Computed values

Compound & Space group & Method & Result \\
\hline
VMnCuS$_{4}$ & No. 74 & r²SCAN & vibrational entropy at 50 K 11.2 J/(mol K); vibrational entropy at 100 K 48.3 J/(mol K); vibrational entropy at 200 K 126.7 J/(mol K); vibrational entropy at 298 K 186.2 J/(mol K); vibrational entropy at 600 K 301.0 J/(mol K); vibrational entropy at 1000 K 389.2 J/(mol K) \\
Pd$_{5}$SrGe$_{3}$ & No. 63 & r²SCAN & E_above_hull 27 meV atom⁻¹; cohesive energy E$_{c}$ 4.40 eV/atom; DOS at the Fermi level 0.40 per eV per atom; unenhanced Sommerfeld coefficient γ 8.37 mJ/(mol K²); calculated density 8.42 g/cm^3 \\